Computed values

| Compound | Space group | Case | experiment | Functional | Remark | Result |
|---|---|---|---|---|---|---|
| B1 CTa | - | - | - | DFT-LDA | - | density of states N(E) averaged over approximately E_F ± 0.2 eV 0.301 states/eV per atom; average Fermi velocity 9.958 10⁵ m/s |
| trigonal Li2PPt | P3m1, trigonal | - | - | r²SCAN | - | magnetization M 0.0 μB per atom |
| rhombohedral B3C3Fe23 | R3m, rhombohedral | - | - | r²SCAN | - | crystal density 7.55 g cm⁻³; ΔE vs. competing phases 61 meV/atom; cohesive energy per atom 5.14 eV per atom; DOS at the Fermi level 0.64 per eV per atom |
| hexagonal PtSSe | P63mc, hexagonal | - | - | r2SCAN+D4 | - | crystal density 8.19 g cm⁻³; ΔE vs. competing phases 13 meV/atom |
| trigonal AlAsInP | P3m1, trigonal | (0001) biaxial strain, ε = +1.5% | - | WC | - | calculated direct gap E_g,dir 1.052 eV |
| Rb2PbGeBr6 | P21 | - | - | r²SCAN | - | crystal density 4.16 g cm⁻³; ΔE vs. competing phases 8 meV/atom; cohesive energy per atom 2.94 eV per atom |
| SiTe2 | - | 2D form | - | GGA-PBEsol | - | density of states N(E) averaged over approximately E_F ± 0.2 eV 0.441 states/eV per atom |
| rhombohedral B2PSb | R3m, rhombohedral | (0001) biaxial strain, ε = +2% | - | rev-vdW-DF2 | - | lowest q = 0 optical phonon frequency ν_opt (minus sign if imaginary) 149.5 cm⁻¹ |
| RbSnSb | P63mc | - | - | r2SCAN+rVV10 | - | E_form -0.4 eV per atom |
| cubic Ca2MgO6W | Fm-3m, cubic | - | - | r²SCAN | - | crystal density 5.391 g cm⁻³; mean distance to the closest neighbouring atom 2.085 angstrom; a 7.794 angstrom; mean bond length between the Ca site and its 12 nearest neighbours 2.756 angstrom |
| orthorhombic In2S3 | Imm2, orthorhombic | - | In2S3 (β, I41/amd): density = 4.61 g/cm³; In2S3 (β, tetragonal, spinel type, I41/amd): smallest direct gap = 2.03 eV | HSE | - | calculated min. direct gap 1.96 eV; crystal density 3.96 g cm⁻³; ΔE vs. competing phases 26 meV/atom |
| orthorhombic BaO6PbTi2 | Amm2, orthorhombic | - | - | r²SCAN | - | volume 13 Å3/atom |
| CaCdIn2 | P4/mmm | - | - | r²SCAN | - | volume 25 Å3/atom |
| MoSe2:Nb (N_Nb = 10^20.7 cm⁻³, T_growth = 900 °C, anion share = 0.65) | - | - | - | VASP (PBEsol with hybrid band edges) | in holes, at the solubility limit | base-10 logarithm of the doping limit per cm³ 20.56 |
| hexagonal CaSiZn | P63/mmc, hexagonal | - | - | r²SCAN | - | solar absorptance of a flat surface 50 %; plasmonic quality factor −ε_1/ε_2 at 532 nm 0.06; reflectivity at 532 nm 57 %; visible light transmittance of a film 10 nm thick 18 %; difference in %R between polarizations (λ = 532 nm) 12 points; ratio of the second-largest to the largest principal plasma energy 1 |
| rhombohedral F3Li8O | R-3m, rhombohedral | - | - | r2SCAN+rVV10, from the optical spectrum | - | plasma frequency ω_p of the free electrons 3.99 eV |